{"formula": "AuGa", "sg": "No. 62", "xc": "DFT (r2SCAN)", "ΔEf [eV atom⁻¹]": -0.22}
{"formula": "Zr5Ni2Pt", "sg": "No. 115", "xc": "EAM (force field)", "volume [Å3/atom]": 18.9}